First-principles data

Compound & Symmetry & Case & expt. & Method & ΔE$_{f}$ [eV per atom] \\
\hline
Ca2Bi2O5 & P-1 & - & - & r2SCAN & -2.2 \\
CuF$_{8}$In$_{2}$ & C2/m & - & - & r²SCAN+U & -2.5 \\
AlBiBr$_{6}$ & P-1 & - & - & r²SCAN+rVV10 & -1.0 \\
Cu$_{2}$MnSe$_{2}$SnTe$_{2}$ & C2 & - & - & r²SCAN+rVV10 & -0.4 \\
AgCsFNO$_{4}$Rb$_{2}$ & P321 & spin-paired calculation & - & r2SCAN & -1.3 \\
rock-salt AsGd & - & - & formation enthalpy = -74.4 kcal/mol (NaCl structure) & RPBE & -1.5 \\
Al$_{2}$CuIrMo$_{2}$ & F222 & - & - & r²SCAN+SOC & -0.2 \\
wurtzite-derived BeN$_{2}$Si & - & - & - & r²SCAN+D4 & -1.5 \\
Hf$_{4}$Sc$_{3}$Zr & Pmm2 & - & - & r2SCAN & 0.0 \\
C$_{12}$H$_{11}$Br$_{2}$NO$_{4}$ & P-1 & - & - & r²SCAN+rVV10 & -0.3 \\
BGa$_{2}$Mo & P4/nmm & - & - & r2SCAN & 0.0 \\
NiPtZn & Amm2 & - & - & r2SCAN & -0.3 \\
Ba$_{2}$O$_{28}$P$_{6}$Zn & C2/c & - & - & r2SCAN & -1.8 \\
HoCoO3 & Pnma & - & - & r²SCAN+U & -2.6 \\
hexagonal NiTe & - & - & formation enthalpy = -38 kJ/mol, or -0.197 eV/atom (298 K) & r²SCAN+rVV10 & -0.2 \\
IrNbSi & F-43m & - & - & RPA@r²SCAN & -0.7 \\